DFT results

Pd4GeSi3 (Pmc21) | SevenNet-0 (machine-learned potential) (remark: doubtful: it relaxed to a cell whose proportions differ from the given one's by over 8%) | volume of the unit cell 244.7 Å³ | number of formula units Z 2
Cd4Te3Se (P-43m) | PET-OMAD-S (machine-learned potential) | volume of the unit cell 261.4 Å³ | number of formula units Z 1
orthorhombic Sc₃NiSi₂ (Pnma) | r²SCAN | volume of the unit cell (24 atoms) 433.4 Å³
cubic LaOH (F4̄3m) | SG4 | volume of the unit cell (12 atoms) 176.7 Å³
cubic Nb₃Cu (Pm3̄n) | PET-OMat-S (machine-learned potential) | volume of the unit cell 135.2 Å³ | number of atoms in the cell 8
CuAl3 (Pm-3m) | GGA-PBEsol | volume of the unit cell 59.10 Å³ | number of atoms in the cell 4 | volume per atom 14.77 Å³
tetragonal silver indium telluride (I4̄2d) | vdW-DF-cx | volume of the unit cell 533.9 Å³ | number of atoms in the cell 16
tetragonal Pb₃SnSeTe₃ (P4/mmm) | PET-OMAD-S (machine-learned potential) | volume of the unit cell (8 atoms) 253.3 Å³
Sn5Si3 (P-4m2) | WC | volume of the unit cell 232.4 Å³ | number of formula units Z 1
trigonal AlLuO₃ (P3̄m1) | SevenNet-0 (machine-learned potential) | volume of the unit cell 107.4 Å³ | number of atoms in the cell 10
SnGe7 (Pmm2) | GGA-PBE | volume of the unit cell (8 atoms) 204.4 Å³
monoclinic Sc₄C₂I₅ (C2/m) | r2SCAN+rVV10 | volume of the unit cell (22 atoms) 561.7 Å³
trigonal LuBeAlC₂ (P3m1) | r2SCAN+rVV10 | volume of the unit cell 55.10 Å³ | number of formula units Z 1
rhombohedral NaRb₂TlCl₆ (R3̄) | vdW-DF3-opt1 | volume of the unit cell (hexagonal axes) 848.9 Å³ | number of atoms in the cell 30 | volume per atom 28.30 Å³
rhombohedral MnRu₂Sb (R3̄m) | N12 | volume of the unit cell (hexagonal axes, Z = 3) 174.2 Å³
rhombohedral LaCo₄Ge₃P₉ (R3) | r²SCAN | volume of the unit cell (hexagonal axes) 746.6 Å³ | number of formula units Z 3
tetragonal silicon tetraiodide (I4̄2m) | HSE06+D3 | volume of the unit cell 479.1 Å³ | number of formula units Z 2 | volume per atom 47.91 Å³
rhombohedral AsP₃ (R3) | DFT-LDA | volume of the unit cell (hexagonal axes) 225.8 Å³ | number of formula units Z 3
monoclinic Pb₂Sn₃HgSe₆ (Cm) | r²SCAN | volume of the unit cell 687.9 Å³ | number of atoms in the cell 24
monoclinic Au₃In₄ (C2/m) | TM | volume of the unit cell 313.6 Å³ | number of atoms in the cell 14
B1 cadmium oxide | GGA-PBEsol | volume of the unit cell 105.2 Å³ | number of atoms in the cell 8 | volume per atom 13.15 Å³
hexagonal MgLuZn (P6̄2m) | HISS (remark: doubtful: it relaxed to a cell whose proportions differ from the given one's by over 8%) | volume of the unit cell (Z = 3) 197.5 Å³
rhombohedral Cu₃NbSe₃Te (R3m) | AM05+U | volume of the unit cell (hexagonal axes) 564.8 Å³ | number of atoms in the cell 24 | volume per atom 23.53 Å³
rhombohedral BaGeF (R3̄m) | r²SCAN | volume of the unit cell (hexagonal axes) 431.5 Å³ | number of formula units Z 6